At the r2SCAN+rVV10 level, C15H11Cl2N3O2S (P-1) shows a conduction-band effective mass of 12.00 m₀.
At the r2SCAN level, NaBiCu₂O₄ (P4/nmm) shows a conduction-band effective mass of 2.00 m₀.
According to TASK, Hg₂At₃Br (Cm) has a conduction-band effective mass of 0.88 m₀.
According to r2SCAN+rVV10, Rb4Br3F (P2/c) has a conduction-band effective mass of 0.41 m₀.
According to r2SCAN+U, Pb2AcFeO6 (R3) has a conduction-band effective mass of 1.00 m₀.
At the r2SCAN level, Na₂Nb₂SeS₃ (P3m1) shows a conduction-band effective mass of 0.65 m₀.
At the TASK level, ZrTiS₄Br₄ (C2) (remark: doubtful) shows a conduction-band effective mass of 4.54 m₀.
At the r2SCAN level, KSi2BO6 (P212121) shows a conduction-band effective mass of 0.53 m₀.